Calculated properties

CoNiAl2 in P4/mmm / DFT (PBE) / cell volume V 47.68 Å³ / number of formula units Z 1
monoclinic Sb2Se5 in C2/c / r2SCAN meta-GGA / unit cell volume (Z = 4) 796.9 Å³
monoclinic NiPtSi2 in P21/m / DFT-LDA / unit-cell volume (8 atoms) 105.3 Å³
triclinic GaInZnTeS3 in P1 / r²SCAN+rVV10 / cell volume 173.4 Å³ / number of atoms in the cell 7 / volume per atom 24.77 Å³
RbBiRu2O6 in P4/mmm / DFT (PBE) / unit cell volume (Z = 1) 125.5 Å³ / volume per atom 12.55 Å³
rhombohedral CsS2O6 in R-3m / DFT (PBE) / cell volume V (hexagonal axes, Z = 6) 622.6 Å³
monoclinic Al5Cu3 in Pm / EAM (force field) / cell volume (Z = 1) 107.7 Å³
hexagonal CdZnAsCl in P-6m2 / DFT (PBEsol) / unit-cell volume 97.02 Å³ / number of atoms in the cell 4
cubic OsO3 in Pm-3m / r2SCAN meta-GGA (remark: doubtful: two programs disagree under PBEsol) / cell volume 52.62 Å³ / number of formula units Z 1
orthorhombic Ti2ZrNbO8 in Imm2 / DFT (PBE) / unit cell volume (24 atoms) 278.8 Å³ / volume per atom 11.62 Å³
cubic CdLi2F6 in Fm-3m / WC / unit cell volume 476.5 Å³ / number of atoms in the cell 36 / volume per atom 13.24 Å³
hexagonal GaHgSSe in P-6m2 / DFT-LDA (remark: doubtful: it relaxed to a cell whose proportions differ from the given one's by over 8%) / cell volume (8 atoms) 196.9 Å³ / volume per atom 24.61 Å³
tetragonal SnAgNaMgS4 in I-4 / r²SCAN+D3(BJ) / unit cell volume 391.1 Å³ / number of formula units Z 2
rhombohedral MoRuN2 in R-3m / DFT (PBEsol) / unit cell volume (hexagonal axes) 115.6 Å³ / number of atoms in the cell 12
C15b Ni5Hf / r2SCAN meta-GGA / unit cell volume (24 atoms) 289.0 Å³
FeP4 in C2221 / OFR2 / conventional cell volume (Z = 4) 280.4 Å³
rhombohedral InLaSTe in R3m / DFT (PBE) / volume of the unit cell (hexagonal axes, Z = 3) 400.4 Å³
rhombohedral Mn2Sr3O8 in R-3m / r2SCAN meta-GGA / volume of the conventional unit cell (hexagonal axes, Z = 3) 537.0 Å³
orthorhombic Na2GeSSe2 in Cmc21 / PET-MAD-S 1.6 (machine-learned potential) / cell volume (Z = 4) 656.3 Å³
tetragonal Tl2CsF3 in I4/mmm / r²SCAN+rVV10 / unit cell volume (Z = 2) 274.7 Å³
tetragonal Ru2SrAs2 in I4/mmm / SevenNet-0 (machine-learned potential) / volume of the conventional unit cell 201.3 Å³ / number of atoms in the cell 10
Ca2YAu3 in Cmmm / r²SCAN+rVV10 / unit-cell volume (Z = 2) 274.3 Å³
cubic CdKF3 / BLYP / unit-cell volume (Z = 1) 91.51 Å³ / volume per atom 18.30 Å³
ST12 C / MACE-MPA-0 (machine-learned potential) / conventional cell volume (12 atoms) 65.78 Å³
Au6InSn in Fmmm / PET-MAD-S 1.6 (machine-learned potential) / volume of the unit cell 617.1 Å³ / number of formula units Z 4 / volume per atom 19.28 Å³
rhombohedral Sc4P3Te in R-3m / r2SCAN meta-GGA / unit cell volume (hexagonal axes) 487.7 Å³ / number of atoms in the cell 24
Cs in Im-3m / AM05 / unit cell volume 235.3 Å³ / number of atoms in the cell 2
tetragonal NiO2 in I41/amd / DFT-LDA / conventional cell volume (Z = 4) 115.2 Å³ / volume per atom 9.602 Å³
tetragonal MgBiSbO6 in P42nm / r²SCAN+rVV10 / cell volume 213.7 Å³ / number of formula units Z 2 / volume per atom 11.87 Å³
rhombohedral GaIn4P3Sb2 in R3m / MACE-MPA-0 (machine-learned potential) / unit cell volume (hexagonal axes, 30 atoms) 877.3 Å³
tetragonal NiCoFe2 in P4/mmm / MEAM (force field) (remark: doubtful: it relaxed to a cell whose proportions differ from the given one's by over 8%) / unit cell volume (Z = 3) 139.5 Å³
cubic MoSe3 in Im-3 / r2SCAN meta-GGA / volume of the unit cell (Z = 8) 702.4 Å³